formula, symmetry, method, cell volume (16 atoms) [Å³]
YSc5C2, #12, HSEsol, 318.9